Computed values

tetragonal Ni$_2$AuGa (space group P4/mmm, #123)
functional: r2SCAN
volume of the conventional unit cell: 51.69 Å³
number of atoms in the cell: 4
volume per atom: 12.92 Å³

rhombohedral CsAl$_2$F$_7$ (space group R$\bar{3}$m, #166)
functional: PBE
volume of the conventional unit cell (hexagonal axes): 1050 Å³
number of formula units Z: 3

monoclinic TiV$_2$MoSi$_2$ (space group Pm, #6)
functional: BEEF-vdW
volume of the conventional unit cell: 84.38 Å³
number of atoms in the cell: 6
volume per atom: 14.06 Å³

Hf7ZrO16 (space group I-4m2)
functional: r2SCAN
volume of the conventional unit cell: 533.8 Å³
number of formula units Z: 2

rock-salt InAs (space group Fm$\bar{3}$m, #225)
functional: PET-MAD-S 1.6 (machine-learned potential)
volume of the conventional unit cell (Z = 4): 183.8 Å³

monoclinic Mo$_3$O$_5$ (space group C2/m, #12)
functional: r2SCAN+U
volume of the conventional unit cell (Z = 4): 407.7 Å³

trigonal Nb$_2$Ru (space group P$\bar{3}$m1, #164)
functional: PBEsol
volume of the conventional unit cell (6 atoms): 95.86 Å³

cubic YTiPdCu (space group F$\bar{4}$3m, #216)
functional: r2SCAN+D3(BJ)-ATM
volume of the conventional unit cell: 289.5 Å³
number of atoms in the cell: 16

cubic RhF$_3$ (space group Fd$\bar{3}$m, #227)
functional: r2SCAN
volume of the conventional unit cell: 1083 Å³
number of atoms in the cell: 64

ScAl3N4 (space group Pm-3m)
functional: PBEsol
volume of the conventional unit cell (8 atoms): 73.44 Å³

rhombohedral InGa$_3$P$_4$ (space group R3m, #160)
functional: PET-OMAD-S (machine-learned potential)
volume of the conventional unit cell (hexagonal axes): 513.7 Å³
number of atoms in the cell: 24

rhombohedral Rb$_4$Dy$_3$ScSe$_8$ (space group R$\bar{3}$m, #166)
functional: r2SCAN+rVV10
volume of the conventional unit cell (hexagonal axes, Z = 3): 1405 Å³

orthorhombic CaNiAs$_2$ (space group Cmcm, #63)
functional: r2SCAN
volume of the conventional unit cell (Z = 4): 299.0 Å³

trigonal Zn$_2$PBr (space group P3m1, #156)
functional: PBE+D3(BJ)
volume of the conventional unit cell: 93.43 Å³
number of atoms in the cell: 4

monoclinic Ga$_2$AlN$_3$ (space group Cm, #8)
functional: PBEsol+D3
volume of the conventional unit cell (24 atoms): 270.6 Å³

tetragonal Ca$_3$Cd$_2$Al (space group P4/mmm, #123)
functional: PET-MAD-S 1.6 (machine-learned potential)
volume of the conventional unit cell: 162.2 Å³
number of formula units Z: 1
volume per atom: 27.04 Å³

tetragonal HgMg$_3$S$_4$ (space group P$\bar{4}$m2, #115)
functional: PET-OMAD-S (machine-learned potential)
volume of the conventional unit cell (8 atoms): 185.4 Å³

CuMgO2 (space group I41/amd)
functional: r2SCAN+U
volume of the conventional unit cell: 152.2 Å³
number of formula units Z: 4
volume per atom: 9.510 Å³

orthorhombic BiSeCl (space group Pnma, #62)
functional: r2SCAN+rVV10
volume of the conventional unit cell (Z = 4): 334.8 Å³
volume per atom: 27.90 Å³

tetragonal VTiRh$_6$ (space group P4/mmm, #123)
functional: HSEsol
volume of the conventional unit cell: 105.3 Å³
number of formula units Z: 1

La4Ni3Ge8 (space group Pmm2)
functional: r2SCAN
volume of the conventional unit cell (15 atoms): 307.3 Å³

monoclinic Zr$_{10}$PdPt (space group C2/m, #12)
functional: r2SCAN+SOC
volume of the conventional unit cell: 512.0 Å³
number of atoms in the cell: 24

ZrNbN2 (space group P4/mmm)
functional: r2SCAN
volume of the conventional unit cell (Z = 1): 45.52 Å³
volume per atom: 11.38 Å³

tetragonal ZrTiAg (space group I4mm, #107)
functional: EAM (force field)
volume of the conventional unit cell (6 atoms): 117.4 Å³
volume per atom: 19.57 Å³